Simulation summary

According to r2SCAN+rVV10, Sc₃MnK₄Te₈ (R-3m) has a states at the Fermi level per eV per atom of its element (Mn 3d) of 0.35, a states at the Fermi level per eV per atom of its element (Sc 3d) of 0.065, a states at the Fermi level per eV per atom of its element (Te 5s) of 0.004 and a states at the Fermi level per eV per atom of its element (Te 5p) of 0.31.
At the vdW-DF3-opt2 level, titanium disulphide (P6₃mc) (remark: without LO-TO splitting) shows a highest zone-center phonon frequency of 386 cm⁻¹.
In the lab, NiFe2O4 (inverse spinel, Fd-3m) shows an ordered moment of 4.73 μB (for Fe, octahedral B site, neutron diffraction). In the lab, NiFe2O4 (spinel, Fd-3m) shows a saturation magnetisation of 0.339 T (298 K). According to r2SCAN+U, NiFe2O4 (Ima2) has a largest atomic moment of 3.99 μB, a magnetisation of 0.32 T and a lead of parallel spins over the best other order of -183 meV per magnetic atom.
At the r2SCAN with HSE06 band edges level, aluminum replacing hafnium in HfNa₂Si₂O₇ (P-1) (remark: further charges may be stable) shows a transition level above valence band (0/-1) of 2.03 eV and a transition level below conduction band (0/-1) of 4.45 eV.
At the r²SCAN level, La₄As₂O₄S₅ (P1) (remark: signs depend on the cell's orientation) shows a piezoelectric stress coefficient (e21) of -0.03 C/m², a piezoelectric stress coefficient (e22) of -0.21 C/m², a piezoelectric stress coefficient (e23) of -0.05 C/m², a piezoelectric stress coefficient (e24) of 0.10 C/m², a piezoelectric stress coefficient (e25) of -0.12 C/m² and a piezoelectric stress coefficient (e26) of 0.05 C/m².
According to r²SCAN, MgCa₂S₃ (Pnma) has a calculated least direct gap of 3.05 eV.
At the r2SCAN+U level, NbPtNiO₆ (P4₂nm) shows a plasma frequency of 0.93 eV, a rms Fermi velocity of 1.16 ×10⁵ m/s, a resistivity times mean free path of 70.7 ×10⁻¹⁶ Ω m², a lowest plasma frequency of 0.87 eV, a highest plasma frequency of 1.04 eV and a resistivity times mean free path along best axis of 54.6 ×10⁻¹⁶ Ω m².
According to r²SCAN, Ir₃MgSc₄ (R-3m) has a shear modulus of 64.2 GPa, a Young's modulus of 166 GPa, a Poisson ratio of 0.30, a density of 9.29 g/cm³, a hydrostatic bulk modulus of 137 GPa and a universal anisotropy index of 0.08.
At the r2SCAN+rVV10 level, As₂Te₃O₁₁ (P-1) (at 300 K) shows a lattice thermal conductivity of 3.3 W/(m K), an isotopically pure lattice thermal conductivity of 3.3 W/(m K), a lattice thermal conductivity in 100 nm grains of 2.5 W/(m K), a lattice thermal diffusivity of 1.5 mm²/s, an isochoric heat capacity of 2.13 MJ/(m³ K) and a heat capacity weighted anharmonic linewidth percent of frequency of 2.4.
At the r2SCAN+rVV10 with HSE06 band edges level, R-3m NaErS2(10-14) on P-3m1 Ag2BaS2(0001), fit 3 (remark: 4f levels left out) shows a valence offset (film less substrate) of -0.398 eV and a conduction offset (film less substrate) of 0.754 eV.
According to SevenNet-l3i5+D3(BJ) (machine-learned potential), PbBaI (R-3m) (remark: without LO-TO splitting) has a highest zone-center phonon frequency of 102 cm⁻¹.
According to r²SCAN, HeSiO2 (R-3c) has an electron density of states mass of 0.82 m_e, an effective density of conduction states at 300 K of 1.9e+19 per cm³, a distance to the next conduction band of 0.53 eV, a hole mass of 1.9 m_e, a hole density of states mass of 7.7 m_e and an effective density of valence states at 300 K of 5.4e+20 per cm³.
At the r²SCAN level, Al₃FeMn₂ (P4/mmm) shows a formation energy of -0.3 eV per atom.
According to HSE, a defect pair of hafnium replacing silicon and aluminum replacing silicon in beta-trisilicon tetranitride (remark: some electrons of Al_Si–Hf_Si(-2) may be the host's own) has a net spin moment (charge -2) of 1 μB.
At the rVV10 level, HfSnS3Se (Pm) (on the lattice of TiSnS3Se) shows a lowest optical phonon at the zone centre (negative if imaginary) of 39.43 cm⁻¹.
According to r²SCAN, Sc₂SSe₂ (Immm) has a mean electron effective mass of 0.46 electron masses.